First-principles data

[r²SCAN] ScPt6Ag (space group P4/mmm), -0.8% biaxial strain in the (001) plane: cell volume per atom = 15.6 A^3/atom